Formula & Space group & Case & Method & Remark & Result \\
\hline
LaPt5Ge2 & Immm & - & r2SCAN & - & average interband ε₂ between 800 and 2500 nm 36 \\
NaTlCu2F8 & I422 & - & r2SCAN & - & electron effective mass for density of states calculations 6.4 m_0; N_c at 300 K 4e+20 cm⁻³; separation between the lowest conduction band and the next one of the same spin 0.00 eV; effective mass of holes 32 m_0; effective hole mass for density of states calculations 16 m_0; valence-band effective DOS at 300 K 1.6e+21 cm⁻³ \\
Pd2PtCu6 & C2/m & - & r2SCAN & - & modulus of elasticity in shear 52.0 GPa; E-modulus 142 GPa; negative ratio of transverse to axial strain 0.37; ρ 11.4 g/cm3; bulk modulus 179 GPa; universal anisotropy factor A_U 1.7 \\
TbZn(110) [Pm-3m] grown on Y3TaO7(010) [C222_1], coincidence cell 3 & - & - & r2SCAN+rVV10 & this method failed a lab check: work of separation & ideal work of separation (W_sep) 1.45 J/m^2 \\
ZrTiAg & P4/mmm & - & r2SCAN-L & - & mean atomic volume 19.3 Å^3/atom \\
Ag2FeSnSe4 & Pmn2_1 & (110) face, FeSe termination above Se & r2SCAN+rVV10 & - & tensile surface stress τ averaged over in-plane directions 0.1 N/m \\
VMnIrAu & Pmmm & - & LDA & doubtful & ΔH_f -0.11 eV atom⁻¹ \\
Ti2TaBi & P4/mmm & - & r2SCAN & metallic, and in good metals electrons carry most of the heat & bulk-to-shear modulus ratio 1.93; v_l 4.55 km/s; v_t 2.52 km/s; average elastic wave velocity v_m 2.80 km/s; Θ_D 314 K; minimum lattice thermal conductivity κ_min 0.75 W m-1 K-1 \\
V2ZnSn2 & Pm & - & r2SCAN & - & calculated band gap E_g 0.00 eV \\
V2Pd8Au & C2/m & - & r2SCAN & - & single-crystal elastic constant C46 -3.5 GPa \\
Cr4GaAl & P4/mmm & - & r2SCAN & - & spontaneous magnetization 0.011 T; spin polarisation at the Fermi level 32 % \\
Zr9Zn4O3 & P6_3/mmc & - & r2SCAN & - & net spin moment 0.10 μB/atom \\